Calculated properties

compound  space group  functional  static powder SHG coefficient [pm/V]  static-limit second-order nonlinear coefficient d for identical polarisations at the optimum orientation [pm/V]
RbSbSiO₅  No. 33  r2SCAN, static, by perturbation theory  0.07  0.11